First-principles data

According to r²SCAN, hexagonal SrZn5 (space group P6/mmm) has an intermediate-to-maximum principal plasma frequency ratio of 0.84, an α_sol (flat surface) of 32 %, a visible light transmittance of a film 200 nm thick of 0.00 %, a Q_LSP (−ε′/ε″) at 555 nm of 0.30, a R(555 nm) of 64 % and a ΔR between polarizations at 555 nm of 3 points. At the r²SCAN level, hexagonal Hf7Ni3 (space group P63mc) shows an intermediate-to-maximum principal plasma frequency ratio of 1, an α_sol (flat surface) of 42 %, a visible light transmittance of a film 10 nm thick of 23 %, a Q_LSP (−ε′/ε″) at 300 nm of 0.09, a R(300 nm) of 46 % and a ΔR between polarizations at 300 nm of 2 points. According to r2SCAN+rVV10, rhombohedral Ba2SnSbO6 (space group R3m) (remark: only rough, in a semimetal) has an intermediate-to-maximum principal plasma frequency ratio of 0.95.